TM run on YAcRb2Te3S (Pm) finished: volume of the unit cell = 297.1 Å³, number of formula units Z = 1
r2SCAN-L run on ZrSi (Fm-3m) finished: unit-cell volume = 157.8 Å³, number of formula units Z = 4